Q: What does r2SCAN give for a L12 MnZn3(111) slab [Pm-3m] (terminated by MnZn3 over MnZn3)?
A: The outward displacement of the outermost Mn atoms relative to the slab centre is 0.02 Å and the outward displacement of the outermost Zn atoms relative to the slab centre is 0.13 Å.

Task: estimate the r2SCAN result for Y4Ni3Pt [Pm].
Answer: width of the hyperbolic region 0.00 eV and average imaginary part of the interband relative permittivity (800–2500 nm) 38